Crystal & Symmetry & System & Functional & Remark & Result & measured \\
\hline
Ag$_{2}$Zn$_{3}$ & Immm, No. 71 & - & r²SCAN & - & volume 15 Å³/atom & - \\
HfFeCoGa & F-43m & Zn substituting for Ga, 1 in 8 & r2SCAN+rVV10+SOC & doubtful: it includes the strain energy of another functional's geometry & substitution energy 1.1 eV & - \\
monoclinic barium carbonate & - & at p = 4 GPa & r²SCAN & - & lattice constant a 4.417 Å; lattice constant b 5.343 Å; lattice constant c 5.958 Å; density 4.736 g/cm³; mean distance to the nearest neighbour 1.564 Å; shortest distance from C to its first shell of neighbours 1.285 Å & BaCO3 (witherite, Pnma) at ambient pressure: density 4.29 g/cm³ (specific gravity) \\
SnBi & Imm2 & - & r2SCAN+rVV10 & - & states at the Fermi level 0.53 per eV per atom & - \\
CuI$_{4}$Mn & I$\bar{4}$, No. 82 & - & HSE & - & sizes of the largest moments within atomic spheres (Mn) 4.47 μB; sizes of the largest moments within atomic spheres (Cu) 0.38 μB & - \\
AuIrTa & Imm2, No. 44 & - & r²SCAN & - & quadrupole coupling size (Ta) 211 MHz; highest NQR line (Ta) 40.6 MHz & - \\
NbS$_{5}$Y$_{2}$ & R$\bar{3}$m, No. 166 & - & r2SCAN+rVV10 & - & energy of formation -1.7 eV/atom & - \\
MoN$_{3}$Ti$_{2}$ & Immm, No. 71 & - & PET-OMat-S (machine-learned potential) & - & lowest optical phonon at the zone centre (negative if imaginary) -170.5 cm⁻¹ & - \\
CaO$_{3}$ & Aea2, No. 41 & - & r2SCAN+D3(BJ)-ATM & - & static permittivity 9 & - \\
calcium orthovanadate & C2/m, No. 12 & conduction electrons & r2SCAN + spin-orbit coupling & - & highest power factor over relaxation time (300 K) 12 ×10¹⁰ W/(m K² s); highest power factor over relaxation time (600 K) 18 ×10¹⁰ W/(m K² s); highest power factor over relaxation time (900 K) 19 ×10¹⁰ W/(m K² s) & - \\
CaCrFeC2 & I-4m2 & - & r²SCAN & - & unscreened plasma energy of free electrons 3.03 eV; least unscreened plasma energy over polarisations 1.51 eV; lowest plasmon 11.98 eV; sunlight absorbed by an opaque piece 56 %; daylight through a 10 nm film 42 %; width of hyperbolic range 0.00 eV & - \\
ordered Ge$_{0.3125}$Si$_{0.6875}$ & Cm, No. 8 & N$_{\mathrm{Ge}}$, position 2a, x/a = 0.53, y/b = 0, z/c = 0.61 & HSE & - & transition level above valence band (+1/0) 0.16 eV; transition level below conduction band (+1/0) 0.89 eV; transition level above valence band (0/-1) 0.73 eV; transition level below conduction band (0/-1) 0.32 eV & - \\
Ge$_{2}$O$_{7}$SrZr & C2, No. 5 & - & r²SCAN & signs depend on the cell's orientation & Pockels coefficient (r43) -2.58 pm/V; Pockels coefficient (r32) -2.05 pm/V; Pockels coefficient (r41) 2.03 pm/V; Pockels coefficient (r52) 1.04 pm/V; Pockels coefficient (r61) 0.79 pm/V; Pockels coefficient (r63) 0.60 pm/V & - \\
AsCa$_{2}$MgP & Cmc2$_{1}$, No. 36 & - & PET-OMat-S (machine-learned potential) & - & energy of formation -1.1 eV/atom & - \\
Pd$_{2}$RhS$_{2}$ & Ibam, No. 72 & - & r²SCAN & - & mean Bader basin volume (Pd) 15.8 Å³; mean Bader basin volume (Rh) 14.0 Å³; mean Bader basin volume (S) 15.9 Å³ & - \\
BaO$_{7}$Si$_{2}$Zn$_{2}$ & Cmcm, No. 63 & Al$_{\mathrm{Zn}}$, under the most favorable growth conditions for the defect & r2SCAN with HSE06 band edges & further charges may be stable & formation energy with Fermi level in mid gap -0.42 eV & - \\
MoNi$_{7}$ & P$\bar{6}$m2, No. 187 & +1% biaxial strain in (0001), no Poisson relaxation & MVS & - & density of states within about 0.2 eV of the Fermi level 1.102 states/eV per atom & - \\
CaMnSn & P4/nmm, No. 129 & - & HSE & - & calculated band gap 0.5 eV & - \\
As$_{4}$Ru & P2$_{1}$/c, No. 14 & - & r²SCAN & - & nearest neighbours (As–As) 2.41 Å; nearest neighbours (Ru–As) 2.49 Å & - \\
AlPt$_{12}$Sn$_{3}$ & P4/mmm, No. 123 & - & r²SCAN & - & states at the Fermi level 0.34 per eV per atom & - \\
AlC$_{2}$Zr$_{3}$ MAX phase & - & V$_{\mathrm{Al}}^{×}$, aluminum chemical potential at its upper limit & r²SCAN & - & defect formation energy 2.3 eV & - \\
WNi4Pd & F-43m & - & r²SCAN & - & site moments (Ni) 0.24 μB & - \\
MoO3-II & P21/m & (001) surface & band alignment in G0W0 (on r2SCAN's bands) & - & surface ionisation energy by G0W0 9.69 eV; surface electron affinity by G0W0 at the most stable face 6.02 eV & MoO3 (Pnma): surface ionisation energy 9.5 eV, surface electron affinity 6.4 eV \\
As$_{2}$B$_{4}$PSb & R3m, No. 160 & - & HSEsol & - & calculated widest gap near the Fermi level 1.110 eV; calculated gap between filled and empty levels 1.110 eV & - \\